DFT results

compound  symmetry  method  bulk modulus B [GPa]
MgPtAu$_{6}$  I4/mmm  MACE-MPA-0 (machine-learned potential)  130
perovskite RbCaH$_{3}$  -  r²SCAN  26
SrYSi$_{4}$N$_{7}$  P6$_{3}$mc  r²SCAN+rVV10  188
FeSeO$_{4}$  Pmn2$_{1}$  r²SCAN+U  77
CaAl$_{2}$O$_{4}$  P2$_{1}$/m  r²SCAN  169
La$_{2}$Mg$_{4}$RhAu  Amm2  r²SCAN  54
V$_{5}$Mo$_{3}$  Cmmm  r²SCAN  222
Ba$_{2}$ZnAsN  P2$_{1}$/m  r²SCAN+rVV10  49
KLiSe  P-6m2  PBEsol  24
CeMg2Si2-type BaPd$_{2}$As$_{2}$  -  r²SCAN  63
La2HfSe5  Pnma  r²SCAN  69
Fe$_{5}$CoGe$_{6}$  P2/m  r²SCAN  123